Calculated properties

AsSbSeSn in R3m, No. 160 was studied in r²SCAN+rVV10, where its linear pressure coefficient of E_g equals -445 meV/GPa, its theoretical volumetric deformation potential of the energy gap equals 5.59 eV and its bulk modulus (K) equals 12.6 GPa. Within r2SCAN, BiCa2LaO6 in P21/c, No. 14 is found to have a linear pressure coefficient of E_g of 28.1 meV/GPa, a theoretical volumetric deformation potential of the energy gap of -3.26 eV, a theoretical rate of change of the minimum vertical gap with the natural logarithm of volume of -4.52 eV and a bulk modulus (K) of 116 GPa. C11H14Ag2I3NS2 in P-1 was studied in r²SCAN+rVV10, where its linear pressure coefficient of E_g equals 56.4 meV/GPa, its theoretical volumetric deformation potential of the energy gap equals -0.72 eV, its theoretical rate of change of the minimum vertical gap with the natural logarithm of volume equals -0.81 eV and its bulk modulus (K) equals 12.7 GPa. AgCa2F8Ga in Cmmm, No. 65 was studied in r2SCAN, where its linear pressure coefficient of E_g equals -3.2 meV/GPa, its theoretical volumetric deformation potential of the energy gap equals 0.24 eV, its theoretical rate of change of the minimum vertical gap with the natural logarithm of volume equals -0.07 eV and its bulk modulus (K) equals 77.1 GPa. Within r²SCAN+rVV10, AuRb2S4Sb in Pbcm, No. 57 is found to have a linear pressure coefficient of E_g of -124 meV/GPa, a theoretical volumetric deformation potential of the energy gap of 2.18 eV, a theoretical rate of change of the minimum vertical gap with the natural logarithm of volume of 1.83 eV and a bulk modulus (K) of 17.6 GPa. Within r²SCAN+U, Bi12FeO20 in I222, No. 23 is found to have a linear pressure coefficient of E_g of -33.4 meV/GPa, a theoretical volumetric deformation potential of the energy gap of 2.02 eV, a theoretical rate of change of the minimum vertical gap with the natural logarithm of volume of 2.36 eV, a d ln M/d ln V of 0.03 and a bulk modulus (K) of 60.4 GPa. Within r2SCAN, Zr2WO4(PO4)2 in Pbcn is found to have a linear pressure coefficient of E_g of 39.4 meV/GPa, a theoretical volumetric deformation potential of the energy gap of -2.51 eV, a theoretical rate of change of the minimum vertical gap with the natural logarithm of volume of -2.35 eV and a bulk modulus (K) of 63.8 GPa. As measured, Zr2WO4(PO4)2 (Pbcn) has a bulk modulus of 61.3 GPa (298 K). Within r²SCAN+rVV10, AsAuTe in Pca21, No. 29 is found to have a linear pressure coefficient of E_g of -140 meV/GPa, a theoretical volumetric deformation potential of the energy gap of 4.10 eV, a theoretical rate of change of the minimum vertical gap with the natural logarithm of volume of 2.74 eV and a bulk modulus (K) of 29.4 GPa. C15H7FO2 in P-1, No. 2 was studied in r²SCAN+rVV10, where its linear pressure coefficient of E_g equals -50.7 meV/GPa, its theoretical volumetric deformation potential of the energy gap equals 0.65 eV, its theoretical rate of change of the minimum vertical gap with the natural logarithm of volume equals 0.76 eV and its bulk modulus (K) equals 12.7 GPa. Within r²SCAN+rVV10, C18H20MnN4O6S2 in P-1, No. 2 is found to have a linear pressure coefficient of E_g of 2.0 meV/GPa, a theoretical volumetric deformation potential of the energy gap of -0.03 eV, a theoretical rate of change of the minimum vertical gap with the natural logarithm of volume of -0.24 eV, a d ln M/d ln V of -0.03 and a bulk modulus (K) of 16.0 GPa. Within r²SCAN+U, CuNi2F6 in P42/mnm is found to have a linear pressure coefficient of E_g of 2.8 meV/GPa, a theoretical volumetric deformation potential of the energy gap of -0.36 eV, a theoretical rate of change of the minimum vertical gap with the natural logarithm of volume of -0.43 eV, a d ln M/d ln V of 0.06 and a bulk modulus (K) of 127 GPa. Within r²SCAN+U, Fe2OF3 in Amm2 is found to have a linear pressure coefficient of E_g of -5.3 meV/GPa, a theoretical volumetric deformation potential of the energy gap of 0.71 eV, a theoretical rate of change of the minimum vertical gap with the natural logarithm of volume of 2.30 eV, a d ln M/d ln V of 0.12 and a bulk modulus (K) of 133 GPa. Ca2O2Se2Sn in C2/m, No. 12 was studied in r2SCAN, where its linear pressure coefficient of E_g equals 29.0 meV/GPa, its theoretical volumetric deformation potential of the energy gap equals -1.63 eV, its theoretical rate of change of the minimum vertical gap with the natural logarithm of volume equals -1.40 eV and its bulk modulus (K) equals 56.1 GPa. Within r2SCAN, AgAsO3 in R-3, No. 148 is found to have a linear pressure coefficient of E_g of 20.2 meV/GPa, a theoretical volumetric deformation potential of the energy gap of -2.50 eV, a theoretical rate of change of the minimum vertical gap with the natural logarithm of volume of -2.51 eV and a bulk modulus (K) of 124 GPa. PF5 in I4/m was studied in r²SCAN+rVV10, where its linear pressure coefficient of E_g equals 39.7 meV/GPa, its theoretical volumetric deformation potential of the energy gap equals -0.65 eV, its theoretical rate of change of the minimum vertical gap with the natural logarithm of volume equals -1.13 eV and its bulk modulus (K) equals 16.5 GPa. AgAs2MnO7 in C2, No. 5 was studied in r²SCAN+U, where its linear pressure coefficient of E_g equals 65.8 meV/GPa, its theoretical volumetric deformation potential of the energy gap equals -6.30 eV, its theoretical rate of change of the minimum vertical gap with the natural logarithm of volume equals -5.76 eV, its d ln M/d ln V equals 0.79 and its bulk modulus (K) equals 95.7 GPa.